First-principles data

We ran PET-OMat-S (machine-learned potential) on CrNbCSi (R3m) and found that its volume of the unit cell (hexagonal axes, 12 atoms) is 152.0 Å³.
We ran optB88-vdW on Sc₄BS₃ (Cmmm) and found that its conventional cell volume is 274.0 Å³, its number of atoms in the cell is 16 and its volume per atom is 17.12 Å³.